DFT results

rhombohedral Hf4Mo (#166) by optPBE-vdW => unit cell volume (hexagonal axes, Z = 3) 312.0 Å³
orthorhombic Mg3Pt5O12 (#71) by r2SCAN meta-GGA => unit cell volume 445.2 Å³, number of atoms in the cell 40
tetragonal Rb2Zr2Nb5O10 (#139) by r2SCAN meta-GGA => unit cell volume (38 atoms) 570.0 Å³, volume per atom 15.00 Å³
Li2PdH6 (Fm-3m) by MS1 => unit cell volume 291.7 Å³, number of formula units Z 4, volume per atom 8.103 Å³